DFT results

1. melt-quenched amorphous Se-As-Sb (29 at.% As and 24 at.% Sb, balance Se): DFT-HSE06 (remark: a learned potential made the glass) computed gap without tail states 1.888 eV